Calculated properties

Crystal  Symmetry  Case  Method  Remark  Formation energy with the Fermi level at midgap [eV]
B6O  R-3m  Cl on O's site, in the growth that favours it most  r2SCAN with HSE06 band edges  further charges may be stable  2.25
ordered KMgAs0.5P0.5  No. 99  As vacancy, optimal growth conditions for forming the defect  r2SCAN+rVV10 with HSE06 band edges  -  1.04
beta′-MoO3  P21/c  O vacancy, site 4e at 0.21 0.05 0.5, in the growth that favours it most  r2SCAN with HSE06 band edges  further charges may be stable  -1.14
CaFe2O4-type strontium yttrate  -  antisite Y on the Sr sublattice, optimal growth conditions for forming the defect  r2SCAN with HSE06 band edges  further charges may be stable  -0.71
ordered Mg0.25Cd0.75Te  No. 38  Te vacancy, 2b lattice site, (x, y, z) = (0.5, 0, 0.62), growth limit where this defect forms most easily  r2SCAN+rVV10 with HSE06 band edges  further charges may be stable  1.83
ordered MgBr0.5Cl1.5  No. 166  interstitial Mg, optimal growth conditions for forming the defect  r2SCAN+rVV10 with HSE06 band edges  further charges may be stable  -0.23
La3Cu3Sb4  No. 220  C replacing Sb, optimal growth conditions for forming the defect  r2SCAN with HSE06 band edges  -  4.11
Na3Bi  P-3c1  Bi vacancy, in the growth that favours it most  r2SCAN+rVV10 with HSE06 band edges  further charges may be stable  -0.19
Bi25GaO39  No. 1  O vacancy, Wyckoff position 1a at (0.97, 0.59, 0.1), chemical potentials most favourable to the defect  r2SCAN with HSE06 band edges  further charges may be stable  0.25
Ag2HgSnSe4  No. 31  antisite Ag on the Hg sublattice, optimal growth conditions for forming the defect  r2SCAN+rVV10 with HSE06 band edges  -  0.37
SrWON2  P1  Li on Sr's site, site 1a at 0.74 0.77 0.75, in equilibrium with the phases into which the crystal would decompose  r2SCAN with HSE06 band edges  -  2.90
Ba3ZnPtO6  No. 167  Ba vacancy, optimal growth conditions for forming the defect  r2SCAN with HSE06 band edges  further charges may be stable  -0.07
SrLaInO4  No. 29  La vacancy, optimal growth conditions for forming the defect  r2SCAN with HSE06 band edges  -  1.03
1T-zirconium(IV) sulfide  No. 164  S vacancy, optimal growth conditions for forming the defect  r2SCAN+rVV10 with HSE06 band edges  further charges may be stable  1.00
ScPSe3S  No. 2  antisite S on the Se sublattice, Wyckoff 2i, x = 0.12, y = 0.54, z = 0.79, growth conditions giving the defect its lowest formation energy  r2SCAN+rVV10 with HSE06 band edges  -  0.01
YScO2Se  No. 11  Zr replacing Y, optimal growth conditions for forming the defect  r2SCAN with HSE06 band edges  further charges may be stable  -0.24